GaCuPd$_{2}$ (P4/mmm) | DFT (LDA) | computed E$_{gap}$ 0.00 eV
Cu$_{6}$Ag$_{6}$RuCo$_{3}$ (Pm) | HSE12 (remark: doubtful: it includes the strain energy of another functional's geometry) | enthalpy of mixing ΔH$_{mix}$ from the R$\bar{3}$m end members Co$_{2}$Ag$_{3}$Cu$_{3}$ and Ru$_{2}$Ag$_{3}$Cu$_{3}$ -14.57 meV per atom
ZnLu$_{2}$Se$_{4}$ (Fd$\bar{3}$m) | r2SCAN+rVV10 | energy above the hull (EAH) 29 meV per atom | cohesive energy 4.80 eV per atom | mass density 6.86 g/cc
ZnPt$_{2}$Ni (P4/mmm) | PET-OMat-S (machine-learned potential) | formation energy from the elements -0.32 eV per atom
kieserite (MgSO$_{4}$·H$_{2}$O), native oxygen interstitial | DD-RSH-CAM | (2-/-) charge transition level above the VBM 6.88 eV | (2-/-) charge transition level below the CBM 3.91 eV
AlN, pair made of hydrogen at an interstitial site and a zinc-for-aluminum substitution | DFT-r2SCAN | (0/+) charge transition level above the VBM -0.16 eV | (2-/0) charge transition level above the VBM 3.48 eV
Ba2VN3 (Cmcm) | DFT-r2SCAN | minimum V–N interatomic distance 1.78 angstrom | minimum Ba–N interatomic distance 2.68 angstrom
NaPrTe2 (Fd-3m), Sb on Te's site, in the growth that favours it most | r2SCAN+rVV10 with HSE06 band edges (remark: further charges may be stable) | E$_{form}$ (E$_{F}$ at midgap) 1.12 eV
GaCo$_{2}$Ge$_{2}$ (P$\bar{3}$m1) | HSEsol | lowest q = 0 optical phonon frequency ν$_{opt}$ (minus sign if imaginary) 143.2 cm⁻¹
PdTl$_{2}$Na$_{2}$O$_{6}$ (C2/m) | DFT-r2SCAN | energy above the hull (EAH) 37 meV per atom | cohesive energy 3.52 eV per atom | mass density 7.12 g/cc | energy of formation including the spin-orbit interaction -1.006 eV per atom
Au$_{2}$CuF$_{8}$ (P$\bar{1}$) | r2SCAN+rVV10 | magnetic moment on the copper atom 0.76 μ_B
β-Sr2SiO4 (P21/c), interstitial O, in the growth that favours it most | r2SCAN with HSE06 band edges (remark: further charges may be stable) | E$_{form}$ (E$_{F}$ at midgap) 1.98 eV
CeLi$_{3}$Cl$_{7}$ (Cm) | r2SCAN+rVV10 | computed E$_{gap}$ 1.39 eV
Ba3Ga2Sb4 (Pnma) | HSEsol | computed E$_{g}$ (direct) 0.63 eV | mass density 5.68 g/cc | energy above the convex hull of competing phases 44 meV per atom
BaIn$_{2}$P$_{4}$O$_{14}$ (C2/c) | DFT-r2SCAN | highest longitudinal-optic (LO) polar mode frequency 1243 cm⁻¹
C14H17N5 (P-1) | r2SCAN+rVV10 | energy above the hull (EAH) 163 meV per atom | cohesive energy 4.82 eV per atom | mass density 1.39 g/cc